First-principles data

Ag1 Fe1 Sn4 in No. 140 / r²SCAN / absolute local spin moment on Fe including SOC 2.54 μ_B
Ga2 Ni3 Pt3 in No. 47 / r²SCAN / absolute local spin moment on Ni including SOC 0.57 μ_B / net spin moment with SOC 1.78 μB per formula unit
K4 Pu3 S8 Sc1 in No. 166 / r2SCAN+rVV10 / absolute local spin moment on Pu including SOC 4.54 μ_B / net spin moment with SOC 14.54 μB per formula unit
Ni6 Pt1 in No. 12 / r²SCAN / absolute local spin moment on Ni including SOC 0.84 μ_B / absolute local spin moment on Pt including SOC 0.30 μ_B / net spin moment with SOC 4.89 μB per formula unit
Cr1 Fe5 Ta6 in No. 65 / r²SCAN / absolute local spin moment on Ta including SOC 0.25 μ_B / absolute local spin moment on Fe including SOC 1.45 μ_B / net spin moment with SOC 4.09 μB per formula unit
Cl3 Fe1 Fr1 in No. 15 / r2SCAN+U+rVV10 / absolute local spin moment on Fe including SOC 3.60 μ_B
Mg2Ta2VO8 in C2/c / r2SCAN+U / absolute local spin moment on V including SOC 2.20 μ_B
K5 O12 Pu3 in No. 189 / r2SCAN+U / absolute local spin moment on Pu including SOC 1.51 μ_B / net spin moment with SOC 4.67 μB per formula unit
Co1 O6 Sr1 W1 in No. 5 / r2SCAN+U / absolute local spin moment on Co including SOC 0.97 μ_B
Fe2 Ir1 Ta1 in No. 123 / r²SCAN / absolute local spin moment on Fe including SOC 2.36 μ_B
Ni2Rh2IrPt2 in C2/m / r²SCAN / absolute local spin moment on Ni including SOC 0.97 μ_B / absolute local spin moment on Rh including SOC 0.58 μ_B / absolute local spin moment on Ir including SOC 0.57 μ_B / absolute local spin moment on Pt including SOC 0.20 μ_B / net spin moment with SOC 3.89 μB per formula unit
K3 Pu2 S6 Tl1 in No. 12 / r2SCAN+rVV10 / absolute local spin moment on Pu including SOC 3.87 μ_B / net spin moment with SOC 7.73 μB per formula unit
Cd2 Ir1 Li3 O6 in No. 12 / r²SCAN / absolute local spin moment on Ir including SOC 0.77 μ_B
C1 Cl1 Pa1 in No. 12 / r2SCAN+rVV10 / absolute local spin moment on Pa including SOC 0.36 μ_B
CrTa4S8 in P63/mmc / r²SCAN / absolute local spin moment on Cr including SOC 2.75 μ_B
Cr1 O8 Sc2 Te1 in No. 65 / r²SCAN / absolute local spin moment on Cr including SOC 1.71 μ_B
As1 Hf1 Mn1 in No. 62 / r²SCAN / absolute local spin moment on Mn including SOC 2.92 μ_B
K2 La1 S4 U1 in No. 10 / r2SCAN+rVV10 / absolute local spin moment on U including SOC 2.42 μ_B / net spin moment with SOC 2.88 μB per formula unit
Ac1 Li1 Np1 O5 in No. 15 / r2SCAN+U / absolute local spin moment on Np including SOC 0.93 μ_B
At1 Cr1 S1 in No. 59 / r2SCAN+rVV10 / absolute local spin moment on Cr including SOC 2.84 μ_B / net spin moment with SOC 3.03 μB per formula unit
Ag2 Cs2 Te4 V1 in No. 21 / r2SCAN+rVV10 / absolute local spin moment on V including SOC 1.40 μ_B / net spin moment with SOC 1.02 μB per formula unit
Fe1 O5 Sr2 Tl1 in No. 36 / r2SCAN+U / absolute local spin moment on Fe including SOC 3.70 μ_B
Ag1 Ba7 Bi2 O2 in No. 139 / r2SCAN+rVV10 / absolute local spin moment on Ag including SOC 0.34 μ_B
Cr1 Fe1 S3 Tl1 in No. 11 / r²SCAN / absolute local spin moment on Fe including SOC 3.19 μ_B / absolute local spin moment on Cr including SOC 2.67 μ_B / absolute local spin moment on S including SOC 0.14 μ_B / net spin moment with SOC 1.00 μB per formula unit
Co1 Pt12 Rh3 in No. 123 / r²SCAN / absolute local spin moment on Co including SOC 2.30 μ_B / absolute local spin moment on Rh including SOC 0.44 μ_B / absolute local spin moment on Pt including SOC 0.23 μ_B / net spin moment with SOC 6.21 μB per formula unit
Ir1 Mg4 Rh5 in No. 123 / r²SCAN / absolute local spin moment on Ir including SOC 0.57 μ_B
Mn1 O4 Sn1 in No. 65 / r2SCAN+U / absolute local spin moment on Mn including SOC 2.65 μ_B
Cl12 Na5 U2 in No. 2 / r2SCAN+U / absolute local spin moment on U including SOC 2.18 μ_B / net spin moment with SOC 4.77 μB per formula unit
Cl7 Pu2 Tl2 in No. 65 / r2SCAN+U / absolute local spin moment on Pu including SOC 5.01 μ_B / net spin moment with SOC 10.72 μB per formula unit
Na2Cr2VTe6 in C2/m / r2SCAN+rVV10 / absolute local spin moment on Cr including SOC 3.14 μ_B / absolute local spin moment on V including SOC 1.99 μ_B / net spin moment with SOC 7.77 μB per formula unit
Cu3 F12 Hg1 Rb4 in No. 229 / r²SCAN / absolute local spin moment on Cu including SOC 0.76 μ_B / net spin moment with SOC 2.99 μB per formula unit
ordered Mg₀.₅Cd₀.₅NpO₄ in No. 65 / r²SCAN / absolute local spin moment on Np including SOC 0.86 μ_B